Computed values

DFT (r2SCAN) predicts that Ta2Al5Ge5 [Cmcm] has a Bader partial charge averaged over Ta sites of 0.44 e, a Bader partial charge averaged over Al sites of 1.29 e and a Bader partial charge averaged over Ge sites of -1.47 e. DFT (r2SCAN) predicts that Pd2CuZn3Ga3 [P-62m] has a Bader partial charge averaged over Pd sites of -0.67 e, a Bader partial charge averaged over Cu sites of -0.40 e, a Bader partial charge averaged over Zn sites of 0.28 e and a Bader partial charge averaged over Ga sites of 0.29 e.